[r2SCAN meta-GGA] diamond-cubic Ge, (Ga_Ge–Ga_Ge) defect complex: lowest energy found relative to the nearest pair (charge -2, 4.01 Å apart) = -0.28 eV, lowest energy found relative to the nearest pair (charge -2, 4.71 Å apart) = -0.34 eV, lowest energy found relative to the nearest pair (charge -2, 5.68 Å apart) = -0.36 eV
[r²SCAN + SOC] Pb4Zr3TiO12 [Cm, No. 8], negative charge carriers (e⁻): Seebeck coefficient at 600 K (doping 1e+18 per cm³) = -573 μV/K, Seebeck coefficient at 600 K (doping 1e+19 per cm³) = -378 μV/K, Seebeck coefficient at 600 K (doping 1e+20 per cm³) = -206 μV/K, Seebeck coefficient at 600 K (doping 1e+21 per cm³) = -85 μV/K
[r²SCAN+rVV10] NbMn2 [Fd-3m, No. 227], (2 1 1) slab: surface energy = 2.67 J/m2
[r²SCAN+rVV10] I4_1/amd YSi2(103) on top of I4/mmm HfH2(101): work of separation = 1.84 J/m², shortest distance across = 2.25 Å, contact potential = 0.552 eV
[r2SCAN meta-GGA] Ta3Pt5Sb5 [C2, No. 5]: volume = 23.0 Å³/atom
[r2SCAN meta-GGA] Fe2Ni2Pd2Pt [C2/m, No. 12]: net moment = 1.28 μB/atom
[DFT (PBEsol)] CsSnH [P2_1/m, No. 11]: shear modulus (Hill average) = 5.82 GPa, Young's modulus (Hill average) = 15.06 GPa, Poisson's ratio (Hill average) = 0.294, longitudinal speed of sound in a polycrystal = 2.145 km/s, transverse speed of sound in a polycrystal = 1.159 km/s
[RPA@r²SCAN] Hf2RePt [P4/mmm]: energy of formation = -0.77 eV/atom
[r2SCAN meta-GGA] TiPd8Al2 [C2/m]: permittivity at 633 nm (ε1) = -5.7, permittivity at 633 nm (ε2) = 34
[r2SCAN meta-GGA] Ca3Ga2P4 [C2/c, No. 15]: bulk modulus = 60 GPa
[HSE06 hybrid DFT] alpha-PbO2, uniaxial strain ε = +0.5% along [100]: theoretical band gap = 0.35 eV; vs lab value: unstrained PbO2 (β, P42/mnm): optical gap = 1.7 eV
[r²SCAN on a learned potential's paths] orthorhombic perovskite YGaO3, vacancy-mediated oxygen self-diffusion, ion charge: -2, path: the easiest: migration barrier = 0.61 eV
[r2SCAN meta-GGA] Ba2YbBiO6 [R-3], at 300 K: lattice thermal conductivity = 2.2 W/(m K), isotopically pure lattice thermal conductivity = 2.2 W/(m K), lattice thermal conductivity in 100 nm grains = 2.0 W/(m K), lattice thermal diffusivity = 0.96 mm²/s, isochoric heat capacity = 2.27 MJ/(m³ K), heat capacity weighted anharmonic linewidth percent of frequency = 3.4
[r2SCAN meta-GGA] Rh4PdPt8 [C2/m, No. 12]: states at the Fermi level per eV per atom of its element (Rh 4d) = 1.56, states at the Fermi level per eV per atom of its element (Pd 4d) = 0.93, states at the Fermi level per eV per atom of its element (Pt 5d) = 1.12
[r2SCAN meta-GGA] CaAu3Sn2 [C2/m, No. 12]: states at the Fermi level per eV per atom of its element (Ca 3d) = 0.25, states at the Fermi level per eV per atom of its element (Au 5d) = 0.080, states at the Fermi level per eV per atom of its element (Sn 5s) = 0.074, states at the Fermi level per eV per atom of its element (Sn 5p) = 0.41
[r2SCAN meta-GGA] HoN [Fm-3m]: electron Frohlich coupling = 0.569, electron polaron binding = 38 meV, electron polaron mass = 0.21 m_e, hole Frohlich coupling = 0.844, hole polaron binding = 57 meV, hole polaron mass = 0.56 m_e
[HSE06 hybrid DFT] Ti10Ge7 [P-31m], Ta substituting for Ti (site 2 of 3), 1 in 20: density of states within about 0.4 eV of the Fermi level = 0.470 states/eV per atom
[r2SCAN meta-GGA] V8Ga2C3N3 [P-3m1, No. 164]: electrons per atom (filled shells, V 3d) = 3.7, band centre from the Fermi level (filled shells, V 3d) = -3.00 eV, electrons per atom (filled shells, Ga 4s) = 1.2, band centre from the Fermi level (filled shells, Ga 4s) = -6.72 eV, electrons per atom (filled shells, Ga 4p) = 2.3, band centre from the Fermi level (filled shells, Ga 4p) = -3.58 eV
[HSE06 hybrid DFT] HfSe [P-6m2, No. 187], with the lattice vectors of TiSe (remark: without LO-TO splitting): top optical phonon = 295 cm-1
[r²SCAN+rVV10] Ge4TeSe3 [Pmn2_1, No. 31]: electrons per atom (filled shells, Ge 4s) = 1.9, band centre from the valence band top (filled shells, Ge 4s) = -7.25 eV, electrons per atom (filled shells, Ge 4p) = 2.0, electrons per atom (filled shells, Te 5s) = 1.7, band centre from the valence band top (filled shells, Te 5s) = -11.53 eV, electrons per atom (filled shells, Te 5p) = 4.1
[r2SCAN meta-GGA] Sr2LaTaO6 [P2_1/c, No. 14]: static permittivity = 32.2; vs lab value: Sr(La0.5Ta0.5)O3 (alloy, P21/c): static permittivity = 27.1 (ceramic, at 8.4 GHz)
[r²SCAN+rVV10] C13H15N3O3 [Cc, No. 9]: electrons per atom (filled shells, C 2p) = 2.7, band centre from the valence band top (filled shells, C 2p) = -4.97 eV, electrons per atom (filled shells, H 1s) = 0.6, band centre from the valence band top (filled shells, H 1s) = -5.85 eV, electrons per atom (filled shells, O 2p) = 4.7, band centre from the valence band top (filled shells, O 2p) = -4.23 eV
[r2SCAN meta-GGA] Y2CoRh [P4/mmm, No. 123]: plasma frequency = 3.33 eV, rms Fermi velocity = 4.77 ×10⁵ m/s, resistivity times mean free path = 24.0 ×10⁻¹⁶ Ω m², lowest plasma frequency = 2.87 eV, highest plasma frequency = 4.10 eV, resistivity times mean free path along best axis = 18.1 ×10⁻¹⁶ Ω m²
[r2SCAN meta-GGA] Ni5Pt6Ga [Cmmm]: field gradient Vzz (Ga) = -2.41 ×10²¹ V/m², field gradient's asymmetry (Ga) = 0.33, quadrupole coupling size (Ga) = 9.95 MHz, highest NQR line (Ga) = 5.07 MHz